Computed values

crystal; space group; case; functional; result
calcium copper arsenide CaCu4As3; P4/mmm; (113) surface; r²SCAN; electron work function 4.2 eV
2H-copper indium oxide; -; O_i, in the growth limit that most favours this defect; r²SCAN with HSE06 band edges; "E_form at the VBM (q = +1) 0.24 eV; E_form at the VBM (q = 0) 0.83 eV; E_form at the VBM (q = -1) 2.72 eV"